First-principles data

B7Ru4W (space group No. 187) by r²SCAN => total spin moment 0.00 μB/formula unit
PaSc (space group P4/mmm) by r2SCAN+rVV10 (remark: the magnetic order is undecided) => total spin moment 0.00 μB/formula unit
Dy4SiSe3 (space group I4/mmm) by PBEsol (remark: doubtful: the run may have ended in a false, metastable or unconverged electronic or spin state; another spin order may be lower) => total magnetic moment 18.46 μB per formula unit
Al2Ge2O7 (space group No. 15) by r2SCAN+rVV10 => total magnetic moment 0.00 μB per formula unit
MgMn6O24P6 (space group No. 1) by r2SCAN+U => net moment 26.00 μB per formula unit
PdPt2Rb2Te4 (space group No. 69) by r2SCAN+rVV10 => magnetic moment per formula unit 0.00 μB
HfPt2S8V (space group No. 10) by vdW-DF-C09 (remark: another spin order may be lower) => total spin moment 1.03 μB per formula unit
U2Mn (space group P6/mmm) by MS1 => net moment 1.83 μB/formula unit
EuN2Ti (space group No. 227) by r²SCAN => magnetic moment 6.71 μB/formula unit
N2OTa2 (space group No. 36) by r2SCAN+rVV10 => magnetic moment per formula unit 0.00 μB
Br6K8O (space group No. 225) by r²SCAN => magnetic moment 0.00 μB/formula unit
Y2Ni3Si5 (space group Ibam) by r²SCAN => magnetic moment 0.00 μB/formula unit
Sb2SnTe4 (space group No. 166) by PBE => net magnetic moment 0.00 μB per formula unit
NY (space group No. 65) by r²SCAN => net magnetic moment 0.00 μB/formula unit
Co2F6K (space group No. 149) by r2SCAN+U (remark: the magnetic order is undecided) => net magnetic moment 7.00 μB/formula unit
KCaI3 (space group Pnma) by r2SCAN+rVV10 => magnetic moment 0.00 μB/formula unit